{"formula": "GeWS2Se2", "sg": "P-3m1", "xc": "DFT-HSE06", "theoretical band gap [eV]": 0.0}
{"formula": "RuC2", "sg": "Immm", "xc": "DFT-HSE06", "energy of formation [eV/atom]": 0.8}